{"formula": "ScHf2TaCo8", "sg": "R3m", "xc": "r2SCAN", "electron occupation of the 3d subshell per scandium atom": 2.0, "centre of gravity of the occupied Sc 3d states with respect to the Fermi energy [eV]": -2.47, "electron occupation of the 5d subshell per hafnium atom": 3.2, "centre of gravity of the occupied Hf 5d states with respect to the Fermi energy [eV]": -2.82, "electron occupation of the 5d subshell per tantalum atom": 4.1, "centre of gravity of the occupied Ta 5d states with respect to the Fermi energy [eV]": -2.73}
{"formula": "MgZr2Ir3", "sg": "P4/mmm", "xc": "r2SCAN", "absorptive part ε_2 of the interband dielectric function averaged from 800 to 2500 nm": 31}
{"formula": "BaY2S4", "sg": "Pnma, #62", "case": "(100) surface", "xc": "r2SCAN", "surface ionization potential (IP) [eV]": 4.76}
{"formula": "Cs2Sc2TiSe6", "sg": "C2/m, #12", "xc": "r2SCAN+rVV10 shifted to the HSE06 gap", "index of refraction at 589 nm for light polarized perpendicular to the ab-plane": 2.67, "RI at 589 nm (along b)": 3.07, "a-axis refractive index at 589 nm": 3.08}
{"formula": "KAgPu2S4", "sg": "Cmcm, #63", "xc": "r2SCAN", "c-axis hole effective mass [m0]": 2.1, "m_h* along a [m0]": 2.3}
{"formula": "zinc-blende CdTe", "sg": "F-43m", "case": "F on Te's site next to a vacancy of Cd", "xc": "HSE06", "remark": "shallow levels aren't counted", "most positive stable charge state [e]": 1, "lowest charge at which the defect is stable [e]": -1}
{"formula": "HgAs2", "sg": "C2/m, #12", "xc": "r2SCAN+rVV10", "Bader volume averaged over Hg sites [Å³]": 26.4, "Bader volume averaged over As sites [Å³]": 22.9}
{"formula": "Ba2AlTaO6", "sg": "Fm-3m, #225", "xc": "PBEsol", "formation enthalpy [eV per atom]": -3.16}
{"formula": "LaRhS", "sg": "P-6m2, #187", "xc": "r2SCAN", "Bader volume averaged over La sites [Å³]": 20.1, "Bader volume averaged over Rh sites [Å³]": 19.9, "Bader volume averaged over S sites [Å³]": 19.6}
{"formula": "Ca2Mg3Ir2Ga", "sg": "Cm", "case": "193Ir Mössbauer spectrum", "xc": "r2SCAN", "mean isomer shift δ with respect to metallic iridium [mm/s]": 1.32}
{"formula": "film of Sn(110) on TiSi2(010) (Fddd), fit 3", "xc": "r2SCAN+rVV10", "work of separation [J m-2]": 2.00, "closest atomic contact across the interface [Å]": 2.67, "ΔΦ (film relative to the substrate) [eV]": 0.138}
{"formula": "CuScAs2O7", "sg": "C2, #5", "xc": "r2SCAN", "calculated energy band gap [eV]": 0.57}
{"formula": "Ca3InP3", "sg": "Pnma, #62", "case": "n-type carriers", "xc": "r2SCAN + spin-orbit coupling", "thermoelectric power at 600 K and a carrier density of 1e+18 cm⁻³ [μV/K]": -520, "thermoelectric power at 600 K and a carrier density of 1e+19 cm⁻³ [μV/K]": -324, "thermoelectric power at 600 K and a carrier density of 1e+20 cm⁻³ [μV/K]": -147, "thermoelectric power at 600 K and a carrier density of 1e+21 cm⁻³ [μV/K]": -36}
{"formula": "MgAg6Bi", "sg": "P-6m2, #187", "case": "Au_Ag center (site 2 of 2), sublattice concentration 1/18", "xc": "LDA", "D(E) averaged from about 0.4 eV below to about 0.4 eV above E_F [states/eV per atom]": 0.333}
{"formula": "Ba3Al2N4", "sg": "Pnna", "case": "at 300 K", "xc": "r2SCAN", "phonon thermal conductivity [W/mK]": 3.0, "isotopically pure κ_ph [W/mK]": 3.0, "phonon thermal conductivity κ_ph in grains of size 100 nm [W/mK]": 2.6, "thermal diffusivity of the lattice [mm²/s]": 1.6, "heat capacity at constant volume (C_v) [MJ/(m³ K)]": 1.87, "heat-capacity-weighted anharmonic phonon linewidth as a percentage of frequency": 2.0}
{"formula": "CsIrPbH6", "sg": "P3m1", "xc": "r2SCAN", "principal EFG component V_zz at the Cs site [×10²¹ V/m²]": -2.92, "EFG asymmetry parameter η at the Cs site": 0.00, "size of the Cs NMR quadrupolar coupling C_Q [MHz]": 0.242, "highest zero-field quadrupole resonance frequency of the Cs nuclei [MHz]": 0.052, "EFG asymmetry parameter η at the Pb site": 0.00}
{"formula": "C11H15BO3", "sg": "P-1, #2", "xc": "r2SCAN+rVV10 shifted to the HSE06 gap", "direct absorption onset at α = 1 μm⁻¹ [eV]": 4.30, "calculated E_onset − E_g [eV]": 0.03, "direct absorption onset at α = 10 μm⁻¹ [eV]": 4.53, "linear absorption coefficient (direct transitions, 589 nm) [per μm]": 0.00, "η_max of an ideal 0.5 μm thick solar cell (direct transitions only) [%]": 0.0}
{"formula": "Pt7InB2", "sg": "C222, #21", "xc": "r2SCAN", "real permittivity ε′ at 633 nm": -1.8, "ε_2 at 633 nm": 21}
{"formula": "CsDyO2", "sg": "P6_3/mmc, #194", "case": "ion: O, by: vacancy, directions: 1", "xc": "a learned potential (on structures that it relaxed and DFT didn't)", "O vacancy migration barrier along the lowest-energy path (machine-learning potential) [eV]": 1.02}
{"formula": "Ti2Ni2Pt", "sg": "P4/mbm, #127", "xc": "r2SCAN", "density of states at the Fermi level with spin-orbit coupling [per eV per atom]": 0.57, "SOC-corrected cohesive energy [eV per atom]": 5.37}
{"formula": "Rb3CrPu2Te6", "sg": "C2/m, #12", "xc": "r2SCAN+rVV10", "E_above_hull [meV atom⁻¹]": 38, "cohesive energy [eV per atom]": 3.58, "mass density [g cm⁻³]": 6.00, "heat of formation with spin-orbit effects included [eV per atom]": -1.176}
{"formula": "InGa7Se5S3", "sg": "P3m1, #156", "xc": "PET-MAD-S 1.6+D3(BJ) (machine-learned potential)", "C44 [GPa]": 10.29, "ν_VRH": 0.255}
{"formula": "BaSr2CaMg4Co4Ge8", "sg": "I4/mmm, #139", "xc": "r2SCAN", "atomic volume [Å3/atom]": 20.3}
{"formula": "Pb4HfTi3O12", "sg": "I4mm", "xc": "HSE06", "calculated energy band gap [eV]": 3.33}